[SevenNet-l3i5 (machine-learned potential)] Ba₃GeO₅ (P-43m, cubic): unit cell volume = 180.0 Å³, number of atoms in the cell = 9, volume per atom = 20.00 Å³
[r2SCAN+rVV10] intermetallic Ba₂HgBi₆ (Fm-3m, cubic): unit cell volume = 1251 Å³, number of formula units Z = 4, volume per atom = 34.74 Å³